Simulation summary

Within self-consistent phonons (a learned potential corrected by r2SCAN+rVV10, on DFT's structure as the potential relaxed it when warm), Cl12LiNa2Pr3 [P3] (temperature: 300) is found to have a lattice vibrational entropy at T = 300 K (SCPH, ML force field corrected to r2SCAN) of 625 J/(mol K) and a lattice anharmonicity σ at 300 K (SCPH with an r²SCAN-corrected force field, zero-point effects omitted) of 0.47.